Simulation summary

r²SCAN run on ScAuAl2 (space group No. 63) finished: intensity reflection coefficient at 450 nm = 53 %, intensity reflection coefficient at 550 nm = 54 %, intensity reflection coefficient at 633 nm = 53 %, intensity reflection coefficient at 650 nm = 54 %
r2SCAN with HSE06 band edges run on Zn2Si2As3P (space group C2), Nb on Si's site finished: zero-phonon transition energy for hole capture by the q = -1 defect = 1.25 eV, lattice reorganization energy λ (h⁺ capture, initial q = -1) = 0.09 eV, vertical emission energy for radiative hole capture by the -1 state = 1.16 eV, spectral width of the emission at T = 300 K (h⁺ capture, initial q = -1) = 0.16 eV
r2SCAN+rVV10 run on RbCe2CuTe4 (space group No. 63) finished: shortest Cu–Te distance = 2.64 Å, shortest Ce–Te distance = 3.11 Å, shortest Rb–Te distance = 3.56 Å
HSE run on Sc11Nb3O24 (space group No. 1) finished: theoretical direct band gap = 4.84 eV
r²SCAN run on NbFe2Si (space group Fm-3m) finished: DOS near E_F (about ±0.2 eV) = 0.625 states/eV per atom, average electron speed at the Fermi level = 1.793 10⁵ m/s, spin polarisation of the electronic states near the Fermi level = 97.06 %, maximum spin magnetic moment on a single atom = 0.702 μ_B
r²SCAN run on SrCu2Sb2 (space group P4/nmm) finished: EFG V_zz (Sr) = 1.88 ×10²¹ V/m², asymmetry parameter η of the Sr EFG tensor = 0.00, abs(C_Q) for Sr = 13.9 MHz, maximum strontium nuclear quadrupole resonance (NQR) frequency = 2.31 MHz
HSE run on CdSiAsP (space group No. 9) finished: theoretical direct band gap = 1.82 eV, theoretical band gap with SOC = 1.80 eV
r²SCAN run on Y3Mg3Pt2Cu (space group P-62m) finished: Fermi-level density of states g(E_F) in the presence of SOC = 0.73 per eV per atom, atomisation energy per atom including spin-orbit effects = 4.25 eV per atom
r²SCAN run on Ba3GeO4 (space group No. 31) finished: convex hull distance ΔE_hull = 127 meV atom⁻¹, crystal binding energy relative to isolated atoms = 5.13 eV per atom, density = 5.58 g cm⁻³
GW (G0W0@r2SCAN) run on AgInGa4S4Se4 (space group No. 111) finished: theoretical electronic band gap = 1.59 eV
SCAN run on FeHCl6 (space group No. 12), under 2 GPa pressure (remark: doubtful: the gap is so narrow that the bands may be crossed or inverted) finished: theoretical electronic band gap = 0.11 eV
HSE run on Ba3Hf2VO9 (space group P-3m1), neutral Hf interstitial, 30-atom cell, from the pure elements (remark: doubtful: it includes the strain energy of another functional's geometry) finished: formation energy E_f = 4.53 eV
r2SCAN+U run on CaInVF6 (space group P312) finished: stiffness coefficient c11 = 65.7 GPa, stiffness coefficient c12 = 47.2 GPa, stiffness coefficient c13 = 23.1 GPa, stiffness coefficient c33 = 27.2 GPa, stiffness coefficient c44 = 9.5 GPa, stiffness coefficient c15 = 3.2 GPa
r²SCAN run on Heusler ScNi2Al (remark: metallic, and in good metals electrons carry most of the heat) finished: Wiedemann–Franz estimate of κ_e at T = 300 K = 55 W/m-K, B/G ratio = 2.17, longitudinal elastic wave velocity (v_l) = 6.35 km s⁻¹, shear wave velocity = 3.39 km s⁻¹, Debye sound velocity v_D = 3.79 km s⁻¹, Debye temperature T_D = 473 K, minimum lattice contribution to the thermal conductivity = 1.3 W/m-K
r2SCAN+rVV10 run on ordered GeTe0.5Se0.5 (space group No. 6) finished: CIELAB lightness = 84, CIELAB a* (+ red, − green) = -2, CIE b* = 2, chroma in the CIE L*a*b* colour space = 3
r²SCAN run on silicon(IV) oxide (SiO2) (space group No. 5) finished: frequency of the highest optical mode at Γ in the computed cell = 1220 1/cm
r²SCAN run on Hf3VIn2C2 (space group P3m1) finished: (ρλ)_max (worst transport axis) = 108 ×10⁻¹⁶ Ω m²
HSEsol run on Sc2ZnAg (space group Fm-3m) finished: DOS near E_F (about ±0.2 eV) = 0.563 states/eV per atom, average electron speed at the Fermi level = 6.097 10⁵ m/s
r²SCAN run on TiNbCrIr (space group No. 216) finished: Fermi-level density of states g(E_F) in the presence of SOC = 0.25 per eV per atom, atomisation energy per atom including spin-orbit effects = 5.65 eV per atom
GGA-PBEsol run on disilver sulfide (Ag2S) (space group No. 19), (001) face, 3.5 Å thick film finished: valence band maximum below the vacuum level = 4.53 eV
r2SCAN with HSE06 band edges run on ScWN3 (space group No. 11), carbon atom occupying a nitrogen lattice site (C_N), site multiplicity 2, Wyckoff letter e, coordinates 0.63 0.25 0.11 (remark: further charges may be stable) finished: number of unpaired electrons per defect of charge +3 = 0.00, number of unpaired electrons per defect of charge +2 = 1, number of unpaired electrons per defect of charge 0 = 1, number of unpaired electrons per defect of charge -1 = 0.00
r²SCAN run on Ni6SnAs (space group P4/mmm) finished: elastic shear modulus = 77.0 GPa, E = 204 GPa, Poisson's ratio = 0.33, density = 9.56 g cm⁻³, bulk modulus −V(∂P/∂V) = 196 GPa, elastic anisotropy (universal index) = 0.21
HSE run on Cs2Ga2As2O, slab cut parallel to the (110) plane, film thickness ~8 Å, plane indexed on the ordered lattice, Tl replacing the outermost Cs atoms finished: conduction band minimum below the vacuum level = 2.90 eV
r²SCAN run on MnRhIr2 (space group P4/mmm) finished: volume-normalised absorption cross-section of a small spherical particle in water over 400–700 nm = 8.4 μm²/μm³, volume-normalised absorption cross-section of a small spherical particle in water over 700–1350 nm = 2.4 μm²/μm³